DFT results

B2 NiMn (Pm-3m), +0.8% uniaxial strain along [110]
functional: HSEsol
lowest optical phonon at the zone centre (negative if imaginary): 259.9 cm⁻¹

K6H2Cl3F (C2/m)
functional: r²SCAN+rVV10
mean electron effective mass: 0.98 m_e

Li4SmTb3Se8 (R-3m)
functional: r2SCAN
mean electron effective mass: 0.48 m_e

Zr5Ru4Ir (P4/mmm)
functional: r2SCAN
elastic constant (C11): 324 GPa
elastic constant (C12): 134 GPa
elastic constant (C13): 125 GPa
elastic constant (C33): 339 GPa
elastic constant (C44): 67.4 GPa
elastic constant (C66): 69.2 GPa

(013)-oriented eta-Ta2N3 surface
functional: PBEsol
surface energy: 1.84 J/m2

KMgAs (P4/nmm), at 300 K
functional: r²SCAN+rVV10
frequency below which heat is carried in 100 nm grains (50%): 79 cm-1
frequency below which heat is carried in 100 nm grains (90%): 221 cm-1

CrTa2Se6 (C2/m)
functional: r²SCAN+rVV10
magnetisation: 0.15 T
spin polarisation at Fermi level: -49 %

molybdenum dibromide dioxide (Cc)
functional: r²SCAN and r²SCAN+rVV10
remark: signs depend on the cell's orientation
electrons' part of the Pockels coefficient (r33): 0.76 pm/V
electrons' part of the Pockels coefficient (r31): 0.55 pm/V
electrons' part of the Pockels coefficient (r53): 0.51 pm/V
electrons' part of the Pockels coefficient (r13): 0.98 pm/V
electrons' part of the Pockels coefficient (r42): -0.39 pm/V
electrons' part of the Pockels coefficient (r23): -0.44 pm/V

Zr5Zn (C2/m)
functional: r2SCAN
elastic constant (C46): -6.0 GPa

a-NbAlTiOx (Nb:Al:Ti = 73:21:6)
functional: r²SCAN+rVV10
remark: a learned potential made the glass
density: 4.146 g/cm³
Young's modulus: 79.2 GPa
mean coordination of the cations: 5.33
mean bond length: 1.929 Å
formation energy: -2.92 eV/atom

AgSnGaF6 (P312), at 10 GPa
functional: r2SCAN
lowest optical phonon at the zone centre (negative if imaginary): -122.8 cm⁻¹
mean electronic relative permittivity: 3.210
long-wavelength refractive index (mean over directions): 1.792

Fe2NiAl3 (Pmmm)
functional: r2SCAN
density: 5.60 g/cm³
energy above competing phases: 44 meV/atom
cohesive energy: 4.49 eV/atom
states at Fermi level: 0.39 per eV per atom